Calculated properties

compound  space group  system  functional  frequency of the lowest Γ-point optical mode (negative values denote imaginary frequencies) [cm⁻¹]
rhombohedral Ga2AlBP4  R3m  -  PET-OMAD-S (machine-learned potential)  67.05
monoclinic ordered Sn0.2Si0.4Ge0.4  Cm  at 0.5 GPa  DFT (PBEsol)  51.79
cubic ZnLaYAl  F-43m  -  HISS  114.9
Ga4NPSbAs  I-4  -  PET-OMat-S (machine-learned potential)  86.32